{"formula": "Ti2Co2NiSi4", "sg": "P-3m1", "xc": "GGA-PBEsol", "density of states N(E) averaged over approximately EF ± 0.4 eV [states/eV per atom]": 0.452, "Voigt–Reuss–Hill shear modulus [GPa]": 74.48, "E_Hill [GPa]": 195.3, "elastic stiffness c11 [GPa]": 260.3, "elastic stiffness c12 [GPa]": 150.3, "elastic stiffness c13 [GPa]": 108.4}
{"formula": "Ta4Nb3V", "sg": "P4/mmm", "xc": "r²SCAN", "density of states N(E) averaged over approximately EF ± 0.4 eV [states/eV per atom]": 1.376}
{"formula": "Ba2Nb5O9", "sg": "P4/mmm", "case": "Se substituting for O (site 1 of 4), 1 of 18 replaced", "xc": "vdW-DF-cx", "density of states N(E) averaged over approximately EF ± 0.4 eV [states/eV per atom]": 0.280}
{"formula": "ordered W0.5Mo0.5Co4Al", "sg": "P3m1", "xc": "GGA-PBEsol", "density of states N(E) averaged over approximately EF ± 0.4 eV [states/eV per atom]": 1.365, "spin polarization near the Fermi level [%]": -4.66, "largest on-site spin moment [Bohr magnetons]": 0.544}
{"formula": "NbFeIr6", "sg": "P-6m2", "xc": "HSE", "remark": "not the ground state", "density of states N(E) averaged over approximately EF ± 0.4 eV [states/eV per atom]": 0.416, "spin polarization near the Fermi level [%]": 13.02, "Voigt–Reuss–Hill shear modulus [GPa]": 180.2, "E_Hill [GPa]": 458.2, "maximum phonon frequency at Γ (simulation cell) [cm-1]": 216.6, "largest on-site spin moment [Bohr magnetons]": 3.663}
{"formula": "ordered Sn0.25Si0.75", "sg": "P3m1", "case": "neutral Si self-interstitial, periodic cell with 48 atoms", "xc": "BEEF-vdW", "density of states N(E) averaged over approximately EF ± 0.4 eV [states/eV per atom]": 0.111}
{"formula": "IrPdGe2", "sg": "Pmn21", "case": "neutral interstitial B, periodic cell with 32 atoms", "xc": "optPBE-vdW", "density of states N(E) averaged over approximately EF ± 0.4 eV [states/eV per atom]": 0.310}
{"formula": "HfSnTe4", "sg": "P3m1", "case": "I substituting for Te (site 3 of 4), 1 of 16 replaced", "xc": "rev-vdW-DF2", "density of states N(E) averaged over approximately EF ± 0.4 eV [states/eV per atom]": 0.457}
{"formula": "HfMn2Ni9", "sg": "P4/mmm", "xc": "r²SCAN+rVV10", "density of states N(E) averaged over approximately EF ± 0.4 eV [states/eV per atom]": 0.592, "spin polarization near the Fermi level [%]": -25.70, "largest on-site spin moment [Bohr magnetons]": 3.699}
{"formula": "HfSnTe3S", "sg": "P-1", "xc": "rev-vdW-DF2", "density of states N(E) averaged over approximately EF ± 0.4 eV [states/eV per atom]": 0.409}
{"formula": "LuCuAl", "sg": "P31m", "case": "neutral Al-on-Lu antisite defect, periodic cell with 27 atoms", "xc": "r²SCAN+SOC", "density of states N(E) averaged over approximately EF ± 0.4 eV [states/eV per atom]": 0.445}
{"formula": "Zr2Ir3PtSi4", "sg": "P-4m2", "case": "neutral Zr interstitial, 30-atom cell", "xc": "vdW-DF2", "density of states N(E) averaged over approximately EF ± 0.4 eV [states/eV per atom]": 0.423}